DFT results

Q: What does r2SCAN meta-GGA give for YZnF6 in Fm-3m?
A: The plasma frequency is 1.90 eV, the rms Fermi velocity is 2.75 ×10⁵ m/s, the resistivity times mean free path is 38.1 ×10⁻¹⁶ Ω m² and the spin polarisation of current is -100 %.

Q: What does r2SCAN meta-GGA give for Ni4SnSiO8 in F-43m?
A: The highest zone-centre vibration of the computed cell is 769.0 cm⁻¹, the largest spin moment on one atom is 1.670 μB and the energy of mixing from Ni2SiO4 and Ni2SnO4 in the Fd-3m structure is 21.73 meV/atom.

Experiment gives MgO (Fm-3m) a = 4.213 Å (bulk).
Q: What does r2SCAN meta-GGA give for MgO in Fm-3m?
A: The lattice constant a is 4.213 Å.

Q: What does r2SCAN meta-GGA give for Al6C3N2 in R-3m?
A: The formation energy is -0.6 eV per atom.

Task: estimate the r2SCAN meta-GGA result for Li4ReO5 in P-1.
Answer: effective density of valence states at 300 K 6.7e+20 per cm³, distance to the next valence band of its spin 0.00 eV and distance to the valence top of the other spin 2.46 eV

Q: What does r2SCAN+U+rVV10 give for Tl2VHCl6 in P2_1/c?
A: The mean electron effective mass is 6.20 electron masses.

Q: What does EAM (force field) give for W4Ni3 in P6/mmm?
A: The elastic constant C44 is 68.64 GPa, the Poisson's ratio (Hill average) is 0.298, the longitudinal speed of sound in a polycrystal is 4.736 km/s, the transverse speed of sound in a polycrystal is 2.540 km/s and the elastic Debye temperature is 348.5 K.

Q: What does DFT (PBEsol) give for TaPt2Cu in Pmmm (remark: without LO-TO splitting)?
A: The highest zone-center phonon frequency is 194 cm⁻¹.

Task: estimate the r2SCAN meta-GGA result for CaLa8Ru4 in C2/m.
Answer: nearest neighbours (La–Ru) 2.73 Å and nearest neighbours (Ca–La) 3.86 Å

Q: What does DFT (PBEsol) give for the MnCu2Al Heusler alloy(110) surface in Fm-3m (slab thickness = 4.1 Å)?
A: The density of states within about 0.2 eV of the Fermi level is 0.546 states/eV per atom and the largest spin moment on one atom is 3.822 μB.

Task: estimate the r2SCAN+rVV10 and r2SCAN result for CsYZnSe3 in Cmcm.
Answer: electron Frohlich coupling 2.11, electron polaron binding 49 meV, electron polaron mass 1.0 m_e, hole Frohlich coupling 2.22, hole polaron binding 52 meV and hole polaron mass 1.1 m_e

Task: estimate the r2SCAN+rVV10 result for SrCe2Cu4Ge4 in Immm.
Answer: largest atomic moment 0.88 μB, magnetisation 0.00 T, size of the spin polarisation at Fermi level 0.00 % and lead of parallel spins over the best other order -7 meV per magnetic atom